PBEsol+DMFT run on ordered Sr₀.₅Ca₀.₅NbO₃ (space group Pmn2₁), +0.75% uniaxial strain parallel to [010] finished: electronic heat capacity coefficient γ = 6.125 mJ/(mol K²)
PBEsol+DMFT run on WMn₂Si (space group Fm3̄m), (110) slab, 6.1-Å-thick slab finished: electronic heat capacity coefficient γ = 25.188 mJ/(mol K²)
PBEsol+DMFT run on Co₃IrGeSi₃ (space group R3) finished: electronic heat capacity coefficient γ = 3.888 mJ/(mol K²)
PBEsol+DMFT run on MnRuAs₄ (space group P2/m) finished: electronic heat capacity coefficient γ = 33.192 mJ/(mol K²)
PBEsol+DMFT run on ScVIr₆ (space group P4/mmm) finished: electronic heat capacity coefficient γ = 15.288 mJ/(mol K²)
PBEsol+DMFT run on CsCo₂P₂ (space group I4/mmm), -0.8% uniaxial strain parallel to [001] finished: electronic heat capacity coefficient γ = 7.360 mJ/(mol K²)
PBEsol+DMFT run on RuSn₂ (space group I4/mcm) finished: electronic heat capacity coefficient γ = 5.250 mJ/(mol K²)
PBEsol+DMFT run on ZrNbRe2 (space group P4/mmm) finished: electronic heat capacity coefficient γ = 5.500 mJ/(mol K²)